Computed values

r2SCAN, harmonic gives O4 Sn2 Ti1 (P42/mbc, #135) a max. phonon freq. (r2SCAN) of 654 cm-1, a min. cell-doubling phonon freq. (r2SCAN, imaginary as negative) of 14 cm-1, an upper bound over lower bound of the lowest forbidden phonon frequency range (DFT-r2SCAN, 1 if there is none) of 1 and a r2SCAN harmonic volumetric specific heat at 298 K of 2.175 MJ/(m³·K).